Calculated properties

Q: What does PBEsol give for NaBa<sub>2</sub>TlI<sub>6</sub> in R3?
A: The unit cell volume (hexagonal axes, Z = 3) is 1402 Å³ and the volume per atom is 46.72 Å³.

Task: estimate the r2SCAN result for YRuAl<sub>4</sub> in Pmma.
Answer: unit cell volume (12 atoms) 216.5 Å³

Q: What does r2SCAN give for BaSr<sub>2</sub>CaRh in P4/mmm?
A: The unit cell volume (Z = 1) is 208.1 Å³.

Task: estimate the PBE result for CoPt3Ge2Si2 in Pm.
Answer: unit cell volume 121.8 Å³, number of formula units Z 1 and volume per atom 15.23 Å³

Q: What does r2SCAN give for Pr2NiGe3 in P6/mmm?
A: The unit cell volume (Z = 2) is 257.8 Å³ and the volume per atom is 21.48 Å³.

Task: estimate the PET-MAD-S 1.6 (machine-learned potential) result for MgAu<sub>2</sub>Al in I4/mmm (remark: doubtful).
Answer: unit cell volume (8 atoms) 132.9 Å³

Task: estimate the r2SCAN result for NaMgIrH6 in P3m1.
Answer: unit cell volume (Z = 1) 92.16 Å³

Q: What does r2SCAN give for MgPdCuSi in F-43m?
A: The unit cell volume is 221.0 Å³ and the number of atoms in the cell is 16.

Q: What does HSE06 give for filled skutterudite PrFe<sub>4</sub>P<sub>12</sub>?
A: The unit cell volume (Z = 2) is 465.8 Å³.

Q: What does PET-OMAD-S (machine-learned potential) give for BaAuAl<sub>6</sub> in P4/mmm?
A: The unit cell volume is 167.2 Å³ and the number of formula units Z is 1.

Task: estimate the PBEsol result for CaZn<sub>3</sub>O<sub>4</sub> in Pmm2 (remark: doubtful: it relaxed to a cell whose proportions differ from the given one's by over 8%).
Answer: unit cell volume 103.6 Å³, number of atoms in the cell 8 and volume per atom 12.95 Å³

Q: What does SevenNet-l3i5 (machine-learned potential) give for NbMoCo<sub>10</sub> in R-3?
A: The unit cell volume (hexagonal axes) is 419.6 Å³ and the number of atoms in the cell is 36.